Y2Co2In (space group Immm)
functional: r2SCAN
net moment per formula unit: 1.97 μB

BaIrH₇ (space group Imm2)
functional: r2SCAN
magnetic moment per formula unit: 0.00 μB

PdGa2O5 (space group R-3m)
functional: r2SCAN
magnetic moment: 0.00 μB per formula unit

CaCu₂S₂ (space group P-3m1)
functional: r2SCAN+rVV10
magnetic moment per formula unit: 0.00 μB

YCuTe2 (space group P21/m)
functional: r2SCAN+rVV10
total magnetization: 0.00 μB per formula unit

monazite-type NdAsO₄
functional: r2SCAN
remark: 4f moments left out
total magnetic moment per formula unit: 0.00 μ_B

flinkite (Mn₃(AsO₄)(OH)₄)
functional: r2SCAN+U
magnetic moment: 0.00 μB per formula unit

La5Sb4Te (space group Immm)
functional: r2SCAN
magnetic moment per formula unit: 0.00 μB

CsLi₂Cl₃ (space group Pbcn)
functional: r2SCAN
total spin moment: 0.00 μB/formula unit

Sc₄Hf₄C₆Bi (space group P2/m)
functional: r2SCAN
total spin moment per formula unit: 0.00 μB

NbS2Cl2 (space group C2/m)
functional: r2SCAN+rVV10
total spin moment: 0.00 μB per formula unit

FeCl₂ (space group C2/m)
functional: rSCAN
remark: not the ground state
net moment per formula unit: 0.00 μB

LaFe₄Sb₁₂ (space group Im-3)
functional: rVV10
total magnetic moment per formula unit: 0.99 μB

Nb9O21(PO4) (space group C2)
functional: r2SCAN
net moment: 0.00 μB/formula unit

CaAcAgSi2 (space group Cmcm)
functional: r2SCAN
total magnetic moment per formula unit: 0.00 μB

LiW₃O₉ (space group P-3m1)
functional: r2SCAN
net magnetic moment: 0.00 μB/formula unit